DFT results

According to GFN1-xTB (tight binding), AsGa3In2P4 in Cm, #8 (-2% strain applied along the [100] axis) has an energy relative to the unstrained cell of 3.114 meV/atom and a uniaxial stress, positive in tension of -2.089 GPa.

At the GGA-PBEsol level, magnesium cadmium zinc sulfide (MgCdZn2S4) in I-42m, #121 (+1.5% strain applied along the [110] axis) shows an energy relative to the unstrained cell of 1.035 meV/atom and a uniaxial stress, positive in tension of 1.034 GPa.

According to PET-OMAD-S (machine-learned potential), Mn5CoNi intermetallic in R3m, #160 (biaxially strained by +2% in the (0001) plane) has an energy relative to the unstrained cell of 13.66 meV/atom and a mean in-plane stress, positive in tension of 10.23 GPa.

According to CHGNet 0.3.0 (machine-learned potential), Ir5Ni3 intermetallic in I-4m2, #119 (-2.4% biaxial strain in (001), no Poisson relaxation) has an energy relative to the unstrained cell of 32.00 meV/atom and a mean in-plane stress, positive in tension of -17.95 GPa.

At the r²SCAN level, barium strontium calcium selenide (BaSr2CaSe4) in Cmmm, #65 (biaxially strained by +0.75% in the (010) plane) shows an energy relative to the unstrained cell of 1.175 meV/atom and a mean in-plane stress, positive in tension of 0.794 GPa.

According to PET-MAD-S 1.6 (machine-learned potential), antifluorite Mg2Si (biaxially strained by +2% in the (001) plane) has an energy relative to the unstrained cell of 7.373 meV/atom and a mean in-plane stress, positive in tension of 2.684 GPa.

At the GGA-PBEsol level, 2H-CuO2Y (biaxially strained by +0.5% in the (0001) plane) shows an energy relative to the unstrained cell of 0.455 meV/atom and a mean in-plane stress, positive in tension of 0.964 GPa.

According to r²SCAN, BaPdGa6 in P4/mmm (+2% biaxial strain in the (001) plane, other dimensions held) has an energy relative to the unstrained cell of 7.383 meV/atom and a mean in-plane stress, positive in tension of 2.772 GPa.

According to r²SCAN, B1 OZn (biaxially strained by +1.5% in the (110) plane) has an energy relative to the unstrained cell of 4.255 meV/atom and a mean in-plane stress, positive in tension of 4.613 GPa.

According to GGA-PBEsol, CsHgN3O6 in R3, #146 (biaxially strained by -3% in the (0001) plane) has an energy relative to the unstrained cell of 4.007 meV/atom and a mean in-plane stress, positive in tension of -1.294 GPa.

According to GFN1-xTB (tight binding), AsGa4NP2 in Cm, #8 (+3% strain applied along the [001] axis) has an energy relative to the unstrained cell of 5.521 meV/atom and a uniaxial stress, positive in tension of 2.912 GPa.

At the SevenNet-0 (machine-learned potential) level, Ca4GeNi4Si3 in R3, #146 (biaxially strained by +3% in the (0001) plane) shows an energy relative to the unstrained cell of 8.086 meV/atom and a mean in-plane stress, positive in tension of 2.124 GPa.

According to MACE-MPA-0 (machine-learned potential), magnesium zinc oxide (Mg3Zn2O5) in C2/m, #12 (biaxially strained by +0.75% in the (010) plane) has an energy relative to the unstrained cell of 1.123 meV/atom and a mean in-plane stress, positive in tension of 2.410 GPa.

At the r²SCAN level, Al2GaIn5N2P6 in Cm, #8 (-1% strain applied along the [001] axis) shows an energy relative to the unstrained cell of 0.665 meV/atom and a uniaxial stress, positive in tension of -0.970 GPa.

At the PET-OMat-S (machine-learned potential) level, C7Ge5Ti2 in R3m, #160 (biaxially strained by -1.2% in the (0001) plane) shows an energy relative to the unstrained cell of 4.145 meV/atom and a mean in-plane stress, positive in tension of -4.622 GPa.

At the GFN1-xTB (tight binding) level, Ge5SiSn2 in Cm, #8 (biaxially strained by +3% in the (001) plane) shows an energy relative to the unstrained cell of 14.52 meV/atom and a mean in-plane stress, positive in tension of 2.951 GPa.